Computed values

r2SCAN+rVV10 gives Pb2FeC6N6 in P-3 a net moment of 0.00 μB per formula unit.
r²SCAN predicts that Pt2NiFe2 in Imm2 has a net moment of 7.92 μB per formula unit.
r²SCAN predicts that GaV3Ta2 in Cm (remark: the magnetic order is undecided) has a net moment of 0.00 μB per formula unit.
r2SCAN+U+rVV10 predicts that MnCs2Cl5 in P4/mmm has a net moment of 0.00 μB per formula unit.
r²SCAN gives MgRb2O2 in Ibam a net moment of 0.00 μB per formula unit.
r2SCAN+U gives V2O4H in P21/m a net moment of 3.00 μB per formula unit.
r2SCAN+rVV10 gives Pr2LiBN2Te2 in C2 (remark: 4f moments left out; the magnetic order is undecided) a net moment of 0.27 μB per formula unit.
HSE predicts that RuKF2Cl2 in P4/mmm (remark: another spin order may be lower) has a net moment of 1.00 μB per formula unit.
GGA-PBE predicts that Al2Sr3P4 in C2/c has a net moment of 0.00 μB per formula unit.
r²SCAN predicts that Cd2RhH in P4/mmm has a net moment of 0.00 μB per formula unit.
r2SCAN+rVV10 gives Al6Cd2Te11 in P21 a net moment of 0.00 μB per formula unit.
r2SCAN+rVV10 gives TaAcO4 in I41/a a net moment of 0.00 μB per formula unit.
r²SCAN gives AlRu2 in P-3m1 (remark: not the ground state) a net moment of 1.09 μB per formula unit.
r²SCAN predicts that Li2BaSiTe4 in I-42m has a net moment of 0.00 μB per formula unit.
HSEsol predicts that GaBS3 in Cc has a net moment of 0.00 μB per formula unit.
r2SCAN+U gives Ta3HfCu3O11 in R-3c a net moment of 0.00 μB per formula unit.
GGA-PBEsol gives InAl2Fe3Co6 in Immm (remark: another spin order may be lower) a net moment of 14.99 μB per formula unit.
r2SCAN+rVV10 gives MgKCl3 in Pm-3m a net moment of 0.00 μB per formula unit.
r2SCAN+rVV10 predicts that tetragonal In2S3 has a net moment of 0.00 μB per formula unit.
r²SCAN predicts that Mn5Cu3O12 in Immm has a net moment of 14.01 μB per formula unit.
r²SCAN predicts that AgMg8Cd7Te16 in Pm has a net moment of 0.00 μB per formula unit.
r²SCAN predicts that InGdS2 in R-3m (remark: another spin order may be lower) has a net moment of 7.0 μB per formula unit.
r²SCAN gives low-cristobalite AlPO4 a net moment of 0.00 μB per formula unit.
HSE03 predicts that V2GdLaO6 in P4/mmm (remark: not the ground state; doubtful) has a net moment of 11.0 μB per formula unit.
r2SCAN+rVV10 predicts that SnPbSe2 in R3m has a net moment of 0.00 μB per formula unit.
LC-ωPBE predicts that WMnSr2O6 in P21/c (remark: not the ground state) has a net moment of 5.0 μB per formula unit.
r²SCAN predicts that AlFe3 in Immm (remark: doubtful: it relaxed to a cell whose proportions differ from the given one's by over 8%) has a net moment of 7.38 μB per formula unit.
r2SCAN+rVV10 gives TaLi3Cs4As4 in I-42m a net moment of 0.00 μB per formula unit.
WC predicts that CuRhAg2 in P4mm has a net moment of 0.25 μB per formula unit.
r²SCAN gives Co2WNb in P21/m a net moment of 0.00 μB per formula unit.
optB86b-vdW predicts that KTl3Te2SeS in P21 has a net moment of 0.00 μB per formula unit.
r²SCAN predicts that CaBaLi2I6 in Amm2 has a net moment of 0.00 μB per formula unit.